With r2SCAN meta-GGA, we obtain for rock-salt ZrN in Fm-3m (+3.6% biaxial strain in the (001) plane) a resistivity times mean free path, ρλ (in the basal plane) of 7.377 10⁻¹⁶ Ω m², a resistivity times mean free path, ρλ (along c) of 6.501 10⁻¹⁶ Ω m², an energy relative to the unstrained cell of 51.75 meV/atom and a mean in-plane stress, positive in tension of 17.50 GPa. Calculations on LaSi2Ge2 in P-3m1 with DFT (PBEsol) yield a resistivity times mean free path, ρλ (in the basal plane) of 10.50 10⁻¹⁶ Ω m², a resistivity times mean free path, ρλ (along c) of 14.12 10⁻¹⁶ Ω m², a Poisson's ratio (Hill average) of 0.311, a longitudinal speed of sound in a polycrystal of 4.704 km/s, a transverse speed of sound in a polycrystal of 2.466 km/s and an elastic Debye temperature of 297.4 K. Calculations on WGe in P-6m2 with r2SCAN meta-GGA yield a resistivity times mean free path, ρλ (in the basal plane) of 30.38 10⁻¹⁶ Ω m² and a resistivity times mean free path, ρλ (along c) of 14.58 10⁻¹⁶ Ω m². Calculations on nickeline (NiAs) in P63/mmc with DFT (PBEsol) yield a resistivity times mean free path, ρλ (in the basal plane) of 8.465 10⁻¹⁶ Ω m² and a resistivity times mean free path, ρλ (along c) of 7.621 10⁻¹⁶ Ω m². With DFT (PBEsol), we obtain for AgCuSb2 in P-3m1 a resistivity times mean free path, ρλ (in the basal plane) of 9.390 10⁻¹⁶ Ω m². With DFT-LDA, we obtain for W in Im-3m (-3% biaxial strain in the (001) plane) a resistivity times mean free path, ρλ (in the basal plane) of 6.623 10⁻¹⁶ Ω m² and a resistivity times mean free path, ρλ (along c) of 6.838 10⁻¹⁶ Ω m². With DFT (PBEsol), we obtain for ZrP2 in P6/mmm a resistivity times mean free path, ρλ (in the basal plane) of 5.873 10⁻¹⁶ Ω m² and a resistivity times mean free path, ρλ (along c) of 8.888 10⁻¹⁶ Ω m². With r2SCAN meta-GGA, we obtain for InAuPdAg in P3m1 a resistivity times mean free path, ρλ (in the basal plane) of 13.31 10⁻¹⁶ Ω m² and a resistivity times mean free path, ρλ (along c) of 13.64 10⁻¹⁶ Ω m². With DFT (PBEsol), we obtain for hcp Y a resistivity times mean free path, ρλ (in the basal plane) of 14.26 10⁻¹⁶ Ω m² and a resistivity times mean free path, ρλ (along c) of 6.297 10⁻¹⁶ Ω m². Calculations on B2 RuAl (ε_biax = +0.8% in the (001) plane) with DFT (PBEsol) yield a resistivity times mean free path, ρλ (in the basal plane) of 5.600 10⁻¹⁶ Ω m², a resistivity times mean free path, ρλ (along c) of 5.364 10⁻¹⁶ Ω m² and a mean in-plane stress, positive in tension of 2.592 GPa. Calculations on B2 YZn in Pm-3m (+3% uniaxial strain along [001], other dimensions held) with r2SCAN meta-GGA yield a resistivity times mean free path, ρλ (in the basal plane) of 12.44 10⁻¹⁶ Ω m², a resistivity times mean free path, ρλ (along c) of 11.52 10⁻¹⁶ Ω m², an energy relative to the unstrained cell of 5.754 meV/atom and a uniaxial stress, positive in tension of 2.704 GPa. Calculations on Ru3Pt in P-6m2 with DFT (PBEsol) yield a resistivity times mean free path, ρλ (in the basal plane) of 5.091 10⁻¹⁶ Ω m² and a resistivity times mean free path, ρλ (along c) of 11.89 10⁻¹⁶ Ω m². With DFT (PBEsol), we obtain for sudburyite (PdSb) in P63/mmc a resistivity times mean free path, ρλ (in the basal plane) of 9.779 10⁻¹⁶ Ω m² and a resistivity times mean free path, ρλ (along c) of 10.45 10⁻¹⁶ Ω m². With r2SCAN meta-GGA, we obtain for PtRh in P-3m1 a resistivity times mean free path, ρλ (in the basal plane) of 4.501 10⁻¹⁶ Ω m² and a resistivity times mean free path, ρλ (along c) of 6.630 10⁻¹⁶ Ω m². With DFT (PBEsol), we obtain for ZrC2 in P6/mmm (in the ZrB2 lattice) a resistivity times mean free path, ρλ (in the basal plane) of 6.546 10⁻¹⁶ Ω m² and a resistivity times mean free path, ρλ (along c) of 8.552 10⁻¹⁶ Ω m². With r2SCAN meta-GGA, we obtain for Mo (ε_biax = +1.6% in the (001) plane) a resistivity times mean free path, ρλ (in the basal plane) of 6.537 10⁻¹⁶ Ω m², a resistivity times mean free path, ρλ (along c) of 6.285 10⁻¹⁶ Ω m², an energy relative to the unstrained cell of 13.23 meV/atom and a mean in-plane stress, positive in tension of 8.130 GPa.